ZrTi3Co2 (Cmcm) / r2SCAN meta-GGA / magnetic moment 0.0 μB/atom
ZnMnF5 (C2/c) / r2SCAN+U / magnetic moment 0.0 μB/atom
CrMoF7 (Cmcm) / r2SCAN+U+rVV10 (remark: the magnetic order is undecided) / magnetic moment 0.0 μB/atom
CoAlRuCu (I4/mmm) / v2-sregTM / magnetic moment 0.5 μB/atom
MnIr8 (I4/mmm) / r2SCAN meta-GGA / magnetic moment 0.1 μB/atom
minrecordite CaZn(CO3)2 / rev-vdW-DF2 / magnetic moment 0.0 μB/atom
Nb3VMn8 (P1) / r2SCAN meta-GGA / magnetic moment 0.0 μB/atom
Ce3AgSiS7 (P63) / r2SCAN meta-GGA / magnetic moment 0.0 μB/atom
Y2Ge (P-62m) / r2SCAN meta-GGA / magnetic moment 0.7 μB/atom
MnCu7Zn4 (P-1) / r2SCAN meta-GGA / magnetic moment 0.0 μB/atom
Sn2(S2)(P2S6)2 (I4/mmm) / r2SCAN+rVV10 (remark: the magnetic order is undecided) / magnetic moment 0.1 μB/atom
Pd8Cu3 (C2/m) / r2SCAN meta-GGA / magnetic moment 0.1 μB/atom